Crystal, Symmetry, System, lab value, Method, Remark, Result
NiCoGe2Si2, R3m, at 5 GPa, -, DFT-r2SCAN, -, density of states within about 0.2 eV of the Fermi level 0.187 states/eV per atom
Rb3H6B, Cmc21, -, -, r2SCAN+SOC, -, r2SCAN gap with the coupling 3.88 eV
cubic BaF2, Fm-3m, +1.6% biaxial strain in the (110) plane, "unstrained BaF2 (fluorite, Fm-3m): smallest direct gap = 11.0 eV (single crystal, Γ15-Γ1 interband transition, above exciton peak, reflection spectra)", GW (G0W0@r2SCAN), -, calculated smallest direct gap 9.853 eV
Pt8Fe, I4/mmm, -, -, SOGGA, -, net moment 0.5 μB/atom
Ba2PdPH, P21/m, -, -, DFT-HSE06, -, calculated band gap 0.7 eV
ScCuGeTe3, Cmcm, -, -, r2SCAN+rVV10, has imaginary modes; without LO-TO splitting, top optical phonon 242 cm-1
GaN–a-Zr0.6Ca0.4O1.6 interface, -, -, -, r2SCAN with hybrid band edges, a learned potential made the glass; this method failed a lab check: barrier for electrons, electron barrier 1.489 eV
In3GeO6, Cmc21, -, -, DFT-r2SCAN, -, interband ε2 (3 eV) 0.16; interband ε2 (5 eV) 1.2
Zn2HgMgS4, I-42m, V_{Zn}, -, r2SCAN with HSE06 band edges, further charges may be stable, transition level above valence band (+3/+2) 0.04 eV; transition level below conduction band (+3/+2) 2.63 eV; transition level above valence band (+2/0) 0.71 eV; transition level below conduction band (+2/0) 1.97 eV; transition level above valence band (-1/-2) 1.20 eV; transition level below conduction band (-1/-2) 1.48 eV
Al8Fe4Er(110) surface, I4/mmm, "outermost layer 2 Al, subsurface 2 Al and ErFe2", -, DFT-r2SCAN, -, work function 4.5 eV
rutile TiO2, P42/mnm, vacancy of O next to a vacancy of Ti, -, DFT-HSE06, sensitive to the host's soft mode; the host may rearrange around v_O–v_Ti(+2); a lower state of v_O–v_Ti(+2) may be missing, net spin moment (charge +2) 0 μB
In4CuEu, Cmcm, -, -, DFT-r2SCAN, -, interband ε2 (0.5 eV) 105; interband ε2 (0.75 eV) 71; interband ε2 (1 eV) 53; interband ε2 (1.25 eV) 41; interband ε2 (1.5 eV) 43; interband ε2 (2 eV) 24
AgAu5Se3, P-3m1, -, -, r2SCAN+rVV10, -, density 10.31 g/cm³; energy above competing phases 134 meV/atom; cohesive energy 3.32 eV/atom
BaMgS2O8, R-3, at 600 K, -, DFT-r2SCAN, -, frequency below which heat is carried in 100 nm grains (50%) 68 cm-1; frequency below which heat is carried in 100 nm grains (90%) 217 cm-1
P63/mmc NiAs(10-10) on C2/c Y2SiO5(11-1), -, -, -, r2SCAN+rVV10, this method failed a lab check: work of separation, work of separation 0.70 J/m²
Li2C2O4, P21/c, electrons, -, HSE06+SOC, -, Seebeck coefficient at 600 K (doping 1e+18 per cm³) -770 μV/K; Seebeck coefficient at 600 K (doping 1e+19 per cm³) -572 μV/K; Seebeck coefficient at 600 K (doping 1e+20 per cm³) -373 μV/K; Seebeck coefficient at 600 K (doping 1e+21 per cm³) -177 μV/K